First-principles data

Q: What does AMSET (on r2SCAN's bands) give for Ge8Se7S (P-1, triclinic) (wavelength: 670, thickness: 2500, diameter: 30, bias: 5, gap: HSE06, bands: semilocal, hole mobility: 60, shift: -0.2) (remark: with an input set by hand)?
A: The electron mobility in the photodiode is 250.8 cm²/Vs.